crystal  symmetry  method  rigidity modulus [GPa]  Young's modulus E [GPa]
In3Ru  P42/mnm  DFT (r2SCAN)  54  135